First-principles data

Q: What does r2SCAN shifted to the HSE06 gap give for PbBeSi₂O₆ [#15]?
A: The long-wavelength refractive index is 1.78, the optical dielectric constant is 3.15, the index of refraction n for 589 nm light is 1.80, the Δn(λ → ∞) is 0.080, the birefringence at 589 nm is 0.084 and the Abbe no. is 40.

Task: estimate the r2SCAN shifted to the HSE06 gap result for SrCa₂PuO₆ [#146].
Answer: long-wavelength refractive index 1.96, optical dielectric constant 3.85, index of refraction n for 589 nm light 2.02, Δn(λ → ∞) 0.028, birefringence at 589 nm 0.036 and Abbe no. 17

Task: estimate the r2SCAN shifted to the HSE06 gap result for Cu₆OF₁₁ [#1].
Answer: long-wavelength refractive index 2.07, optical dielectric constant 4.27, index of refraction n for 589 nm light 1.92, Δn(λ → ∞) 0.388, birefringence at 589 nm 0.762 and photon energy at which the direct absorption coefficient reaches 1 μm⁻¹ 1.75 eV

Q: What does r2SCAN+rVV10 shifted to the HSE06 gap give for Fr₂CuBrCl₆ [#139]?
A: The long-wavelength refractive index is 2.50, the optical dielectric constant is 6.23, the Δn(λ → ∞) is 0.426, the birefringence at 589 nm is 1.508, the photon energy at which the direct absorption coefficient reaches 1 μm⁻¹ is 1.43 eV and the calculated absorption edge offset above Eg is 0.01 eV.

Q: What does r2SCAN shifted to the HSE06 gap give for KNa₂PO₂S₂ [#5]?
A: The long-wavelength refractive index is 1.75, the optical dielectric constant is 3.08, the index of refraction n for 589 nm light is 1.79, the Δn(λ → ∞) is 0.135, the birefringence at 589 nm is 0.152 and the Abbe no. is 32.

Q: What does r2SCAN shifted to the HSE06 gap give for Rb₃K₄AgF₈ [#12]?
A: The long-wavelength refractive index is 1.45, the optical dielectric constant is 2.10, the index of refraction n for 589 nm light is 1.46, the Δn(λ → ∞) is 0.000, the birefringence at 589 nm is 0.000 and the Abbe no. is 80.

Task: estimate the r2SCAN+rVV10 shifted to the HSE06 gap result for NaSrTaS₄ [#11].
Answer: long-wavelength refractive index 2.26, optical dielectric constant 5.10, index of refraction n for 589 nm light 2.39, Δn(λ → ∞) 0.066, birefringence at 589 nm 0.083 and Abbe no. 12

Task: estimate the r2SCAN shifted to the HSE06 gap result for RaGdCuO2(BO3) [P4bm].
Answer: long-wavelength refractive index 2.06, optical dielectric constant 4.23, index of refraction n for 589 nm light 2.15, Δn(λ → ∞) 0.281, birefringence at 589 nm 0.392 and Abbe no. 12

Task: estimate the r2SCAN+rVV10 shifted to the HSE06 gap result for Ca5Te4Se [Immm].
Answer: long-wavelength refractive index 2.40, optical dielectric constant 5.78, index of refraction n for 589 nm light 2.57, Δn(λ → ∞) 0.003, birefringence at 589 nm 0.004 and photon energy at which the direct absorption coefficient reaches 1 μm⁻¹ 3.35 eV

Task: estimate the r2SCAN shifted to the HSE06 gap result for Na₂SrOsO₅ [#71].
Answer: long-wavelength refractive index 2.38, optical dielectric constant 5.65, index of refraction n for 589 nm light 2.89, Δn(λ → ∞) 0.279, birefringence at 589 nm 1.412 and photon energy at which the direct absorption coefficient reaches 1 μm⁻¹ 1.51 eV

Q: What does r2SCAN+rVV10 shifted to the HSE06 gap give for ordered Ba₀.₅Sr₀.₅PbBr₄ [#47]?
A: The long-wavelength refractive index is 2.05, the optical dielectric constant is 4.18, the index of refraction n for 589 nm light is 2.13, the Δn(λ → ∞) is 0.005, the birefringence at 589 nm is 0.008 and the Abbe no. is 18.

Q: What does r2SCAN shifted to the HSE06 gap give for ZnPtF5 [C2/c]?
A: The long-wavelength refractive index is 1.95, the optical dielectric constant is 3.81, the index of refraction n for 589 nm light is 2.24, the Δn(λ → ∞) is 0.822, the birefringence at 589 nm is 1.423 and the photon energy at which the direct absorption coefficient reaches 1 μm⁻¹ is 2.90 eV.

Q: What does r2SCAN+rVV10 shifted to the HSE06 gap give for C₁₂H₁₉CuN₅O₂S [#2]?
A: The long-wavelength refractive index is 1.79, the optical dielectric constant is 3.21, the index of refraction n for 589 nm light is 1.85, the Δn(λ → ∞) is 0.286, the birefringence at 589 nm is 0.308 and the Abbe no. is 17.

Q: What does r2SCAN shifted to the HSE06 gap give for Ba2PuSbO6 [I4/m]?
A: The long-wavelength refractive index is 2.02, the optical dielectric constant is 4.08, the index of refraction n for 589 nm light is 2.10, the Δn(λ → ∞) is 0.079, the birefringence at 589 nm is 0.131 and the photon energy at which the direct absorption coefficient reaches 1 μm⁻¹ is 2.78 eV.

Task: estimate the r2SCAN shifted to the HSE06 gap result for ordered CaZr₀.₅Ti₀.₅N₂ [#10].
Answer: long-wavelength refractive index 2.99, optical dielectric constant 8.93, index of refraction n for 589 nm light 3.74, Δn(λ → ∞) 0.245, birefringence at 589 nm 0.269 and photon energy at which the direct absorption coefficient reaches 1 μm⁻¹ 1.75 eV

Q: What does r2SCAN+U shifted to the HSE06 gap give for Sr₄ScMoO₈ [#10]?
A: The long-wavelength refractive index is 2.10, the optical dielectric constant is 4.39, the index of refraction n for 589 nm light is 2.15, the Δn(λ → ∞) is 0.026, the birefringence at 589 nm is 0.039 and the photon energy at which the direct absorption coefficient reaches 1 μm⁻¹ is 2.98 eV.

Task: estimate the r2SCAN shifted to the HSE06 gap result for Sr2HgO2Br2 [C2/m].
Answer: long-wavelength refractive index 1.91, optical dielectric constant 3.64, index of refraction n for 589 nm light 1.95, Δn(λ → ∞) 0.082, birefringence at 589 nm 0.090 and Abbe no. 32

Task: estimate the r2SCAN+rVV10 shifted to the HSE06 gap result for Cs₃Ce₂PuSe₆ [#12].
Answer: long-wavelength refractive index 2.09, optical dielectric constant 4.37, index of refraction n for 589 nm light 2.16, Δn(λ → ∞) 0.103, birefringence at 589 nm 0.132 and photon energy at which the direct absorption coefficient reaches 1 μm⁻¹ 2.66 eV

Q: What does r2SCAN shifted to the HSE06 gap+SOC give for TlInAt₂ [#166]?
A: The long-wavelength refractive index is 3.11, the optical dielectric constant is 9.69, the index of refraction n for 589 nm light is 3.92, the Δn(λ → ∞) is 0.001, the birefringence at 589 nm is 0.005 and the photon energy at which the direct absorption coefficient reaches 1 μm⁻¹ is 1.11 eV.

Q: What does r2SCAN+rVV10 shifted to the HSE06 gap give for K₂S₅ [#19]?
A: The long-wavelength refractive index is 2.14, the optical dielectric constant is 4.57, the index of refraction n for 589 nm light is 2.28, the Δn(λ → ∞) is 0.096, the birefringence at 589 nm is 0.113 and the photon energy at which the direct absorption coefficient reaches 1 μm⁻¹ is 2.81 eV.

Q: What does r2SCAN+U shifted to the HSE06 gap give for K₂Cr₃Cl₂F₆ [#14]?
A: The long-wavelength refractive index is 1.57, the optical dielectric constant is 2.45, the index of refraction n for 589 nm light is 1.58, the Δn(λ → ∞) is 0.059, the birefringence at 589 nm is 0.065 and the Abbe no. is 47.

Task: estimate the r2SCAN shifted to the HSE06 gap result for NaLu(CO₃)₂ [#15].
Answer: long-wavelength refractive index 1.63, optical dielectric constant 2.67, index of refraction n for 589 nm light 1.65, Δn(λ → ∞) 0.178, birefringence at 589 nm 0.187 and Abbe no. 61

Q: What does r2SCAN shifted to the HSE06 gap give for thortveitite-type Sc₂Ge₂O₇?
A: The long-wavelength refractive index is 1.82, the optical dielectric constant is 3.32, the index of refraction n for 589 nm light is 1.85, the Δn(λ → ∞) is 0.042, the birefringence at 589 nm is 0.045 and the Abbe no. is 47.
Experimentally, it has a refractive index of 1.847.

Task: estimate the r2SCAN shifted to the HSE06 gap result for RbMoO₃(IO₃) [#33].
Answer: long-wavelength refractive index 2.02, optical dielectric constant 4.06, index of refraction n for 589 nm light 2.08, Δn(λ → ∞) 0.093, birefringence at 589 nm 0.099 and Abbe no. 20